Calculated properties

Y6ZnSi2S14 in P3 by r2SCAN -> longitudinal e_max 2.15 C m⁻², highest longitudinal piezoelectric charge constant d 65.1 pC/N, highest shear-mode piezoelectric charge coefficient 70.8 pC/N, hydrostatic charge coefficient dh (absolute value) 14.3 pC/N, largest longitudinal piezoelectric voltage constant 179 mV m/N, largest electromechanical coupling k_t² 22.7 %
NaPr2OsO6(11-3) in P21/c, O-terminated, with 2 O beneath by r2SCAN (remark: 4f moments left out) -> magnetization integrated within the sphere around each topmost Os atom 1.19 Bohr magnetons
IrCuAl2 in Cmme, zinc-on-aluminum substitution (14-fold site), 1 of 24 replaced by r2SCAN (remark: doubtful) -> substitutional energy 0.55 eV
TaCoAl in Imma by r2SCAN -> E_f -0.35 eV/atom
ordered Cd0.5Zn0.5S2C2N2 in I-4 by r2SCAN -> EFG Vzz (Cd) 4.00 ×10²¹ V/m², asymmetry parameter of the electric field gradient at Cd 0.00, EFG Vzz (Zn) 1.09 ×10²¹ V/m², asymmetry parameter of the electric field gradient at Zn 0.00, magnitude of the Zn quadrupole coupling constant 3.23 MHz, highest NQR transition frequency for Zn 0.968 MHz
CdZrF6 in P-31c by HSE06 -> theoretical min. direct gap 8.136 eV
CsTi5Se8 in C2/m, Bi substituting for Se (site 3 of 4), 1 in 16 by BEEF-vdW -> electronic DOS in a window of about ±0.4 eV centered on the Fermi energy 0.707 states/eV per atom
TiTaSn4 in I4/mcm, bismuth-on-tantalum substitution, 1 of 4 replaced by mBEEF (remark: doubtful: it includes the strain energy of another functional's geometry) -> substitutional energy 1.37 eV
AgBi2Se3Cl in P21/m, selenium self-interstitial by HSE06 (remark: further charges may be stable) -> (2+/0) level relative to the valence band maximum 0.35 eV, (2+/0) level's depth below the conduction band minimum 0.75 eV
PdSnS in P213 by HSE06 -> theoretical energy band gap 0.34 eV
ScCr6Ge6 in Amm2 by r2SCAN -> αV/3 at 100 K 11.7 ×10⁻⁶ K⁻¹, αV/3 at 200 K 16.8 ×10⁻⁶ K⁻¹, αV/3 at 300 K 18.2 ×10⁻⁶ K⁻¹, αV/3 at 400 K 18.7 ×10⁻⁶ K⁻¹, αV/3 at 500 K 19.0 ×10⁻⁶ K⁻¹, αV/3 at 700 K 19.2 ×10⁻⁶ K⁻¹
TbAgSn in P63mc by r2SCAN -> imaginary part of the dielectric constant due to interband transitions at 0.5 eV 3.1, imaginary part of the dielectric constant due to interband transitions at 0.75 eV 5.1, imaginary part of the dielectric constant due to interband transitions at 1 eV 19, imaginary part of the dielectric constant due to interband transitions at 1.25 eV 15, imaginary part of the dielectric constant due to interband transitions at 1.5 eV 15, imaginary part of the dielectric constant due to interband transitions at 2 eV 33
Hg3AsS4Cl in P63mc by r2SCAN -> electron effective mass 0.38 m0
Cs2LiIrH6 in P-3m1 by r2SCAN shifted to the HSE06 gap -> refractive index extrapolated to infinite wavelength 1.80, clamped-ion dielectric permittivity ε(∞) 3.24, refractive index n (λ = 589 nm) 1.84, double refraction at long wavelengths 0.007, Δn at 589 nm 0.009, Vd 29
Cd3BeTe4 in I-42m by r2SCAN+rVV10 -> V/N 31.0 Å³/atom
ordered CsBa0.5Sr0.5Cl3 in P4/m by HSE06 -> theoretical energy band gap 6.33 eV